When La2Pd3GaSi4 in P-4m2 is calculated with r2SCAN, the interband ε2 averaged over 800–2500 nm is 25.

When VSe2/1L-BiOI is calculated with r2SCAN+rVV10 with HSE06 band edges (remark: this method failed a lab check: a barrier's change between two contacts, against spectra), the EF − Ev at the interface is 1.689 eV.

When a (211)-oriented LiFe3Ni12 surface in Im-3m, #229 is calculated with r2SCAN, the surface energy is 2.5 J/m².

When Sc2ZrS5 in C2/m, #12 is calculated with a learned potential, quasi-harmonic to first order, on a structure that the potential relaxed and DFT didn't, the mean linear thermal expansivity at room temperature calculated with a machine-learned force field (MLFF) is 9.5 ppm/°C, the average linear CTE (300–1000 K, MLIP) is 10.2 ppm/°C, the mean Grüneisen constant at room temperature using a machine-learned force field is 0.79 and the thermal pressure coefficient at room temperature from a machine-learning potential is 1.33 MPa/K.

We ran r2SCAN on AgZnF5 in P-1, #2 (remark: without LO-TO splitting) and found that its highest-frequency Γ mode without LO–TO splitting is 607 cm⁻¹.

When CuPd3F9 in Cc, #9 is calculated with r2SCAN+U, the net magnetization is 0.0 Bohr magnetons per atom.

When Sn0.66Zn0.29Si0.05O1.71 glass is calculated with r2SCAN with HSE06's shift (remark: a learned potential made the glass), the calculated Tauc gap is 2.307 eV and the n(633 nm) is 2.037.

When chromium monogermanide in P213, #198 is calculated with r2SCAN, the average linear TEC at T = 100 K is 15.1 ppm/°C, the average linear TEC at T = 200 K is 21.0 ppm/°C, the average linear TEC at room temperature is 23.0 ppm/°C, the average linear TEC at T = 400 K is 23.0 ppm/°C, the average linear TEC at T = 500 K is 23.0 ppm/°C and the average linear TEC at T = 700 K is 24.0 ppm/°C.

When Hf2Al3 in P4/m is calculated with r2SCAN, the density of states at the Fermi energy is 0.47 per eV per atom.

When Fe4Co6NiPd5 in P-1 is calculated with PBEsol, the volume is 12 Å³/atom.

When LiNpClF4 in C2/m, #12 is calculated with HSE06, the calculated lowest direct bandgap is 3.62 eV.

When BeHg2Zn2Te5 in R3m, #160 is calculated with HSE06, the calculated bandgap is 1.1 eV.

We ran r2SCAN+rVV10 on Cs9GaO4 in I4/mcm, #140 and found that its average Bader volume of Cs is 73.9 Å^3, its average Bader volume of Ga is 9.3 Å^3 and its average Bader volume of O is 18.0 Å^3.

We ran r2SCAN on SrCaPd2Sn4 in Amm2, #38 and found that its principal EFG component Vzz at the Sr site is -3.27 ×10²¹ V/m², its asymmetry parameter of the electric field gradient at Sr is 0.90, its unsigned quadrupole coupling constant (QCC) of Sr is 24.1 MHz, its frequency of the uppermost Sr NQR line is 3.74 MHz, its principal EFG component Vzz at the Ca site is -1.29 ×10²¹ V/m² and its asymmetry parameter of the electric field gradient at Ca is 0.66.

When TlCuAmSe3 in Cmcm, #63 is calculated with r2SCAN+rVV10, the partial DOS of Tl 6s states at EF per eV and Tl atom is 0.071, the partial DOS of Tl 6p states at EF per eV and Tl atom is 0.057, the partial DOS of Cu 3d states at EF per eV and Cu atom is 0.31, the partial DOS of Am 6d states at EF per eV and Am atom is 0.098, the partial DOS of Am 5f states at EF per eV and Am atom is 1.17 and the partial DOS of Se 4p states at EF per eV and Se atom is 0.37.

When Ga3NSb2 in I-4m2, #119 is calculated with HSEsol, the volume is 21 Å³/atom.